formula, symmetry, functional, "volume of the unit cell (hexagonal axes, Z = 3) [Å³]"
Mg3Al2S6, R3, rSCAN, 754.4